* ordered Sn0.4Si0.1Ge0.5 [Imm2, No. 44]: DFT (r2SCAN) unit cell volume 543.6 Å³, number of atoms in the cell 20, volume per atom 27.18 Å³
* Al2CoFe [P4/mmm, No. 123]: SCAN+rVV10 (remark: doubtful) cell volume V (4 atoms) 45.93 Å³
* Ca2Cu3Si [R-3m]: MS2 unit cell volume (hexagonal axes, 18 atoms) 304.4 Å³
* AsSbSc4Se2 [P2/m, No. 10]: DFT (r2SCAN) unit cell volume (8 atoms) 173.8 Å³
* Nb2Ru [P-3m1, No. 164]: PET-OMAD-S (machine-learned potential) unit cell volume (6 atoms) 96.05 Å³
* As6Ca6Dy4S3 [C2/m, No. 12]: DFT (r2SCAN) cell volume V 995.6 Å³, number of formula units Z 2
* K2Re3Se6 [C2/c, No. 15]: DFT (r2SCAN) volume of the unit cell (88 atoms) 2178 Å³, volume per atom 24.75 Å³
* CuNbNiRu [P-1, No. 2]: SevenNet-0 (machine-learned potential) (remark: doubtful: it relaxed to a cell whose proportions differ from the given one's by over 8%) volume of the unit cell 55.43 Å³, number of atoms in the cell 4
* La2O12PbTi4 [Amm2, No. 38]: hybrid DFT (HSE06) volume of the conventional unit cell 470.4 Å³, number of formula units Z 2
* La2O6ScTi [P4/mmm, No. 123]: PET-OMat-S (machine-learned potential) unit-cell volume 129.7 Å³, number of atoms in the cell 10
* CrO5PtY [I4/mmm, No. 139]: r2SCAN+U conventional cell volume (32 atoms) 469.4 Å³
* Th2N2Se [P-3m1]: DFT (PBEsol) unit cell volume (5 atoms) 98.72 Å³
* C3Ge3HfPb5 [P3m1, No. 156]: DFT (PBEsol) unit cell volume 265.5 Å³, number of formula units Z 1
* LiNOTi [P-6m2, No. 187]: rMS-RPBEl unit cell volume (4 atoms) 41.04 Å³
* chalcopyrite BCuSe2 [I-42d, No. 122]: DFT (r2SCAN) unit cell volume 270.3 Å³, number of atoms in the cell 16
* AlIn2P3 [Imm2, No. 44]: DFT (PBEsol) volume of the unit cell 282.4 Å³, number of atoms in the cell 12
* AgAlCu5Rh [Pmm2, No. 25]: DFT (PBEsol) volume of the unit cell (8 atoms) 102.0 Å³
* N3Y2 [P-3m1, No. 164]: DFT (LDA) unit cell volume (Z = 1) 67.76 Å³
* CrB-type BNb [Cmcm, No. 63]: SCAN cell volume 91.12 Å³, number of atoms in the cell 8
* ordered Sc0.5Al0.5BN2 [P3m1, No. 156]: DFT (PBEsol) unit cell volume 71.87 Å³, number of atoms in the cell 8
* LaInF6 [Fm-3m]: DFT (r2SCAN) cell volume V (Z = 4) 684.8 Å³
* Zr(OH)2F2·5H2O [P2/c, No. 13]: r2SCAN+rVV10 unit-cell volume (44 atoms) 358.6 Å³, volume per atom 8.150 Å³
* zinc-blende GaN: DFT (r2SCAN) volume of the conventional unit cell (Z = 4) 93.51 Å³
* BaSe3 [C2/m, No. 12]: DFT (r2SCAN) conventional cell volume (Z = 2) 236.4 Å³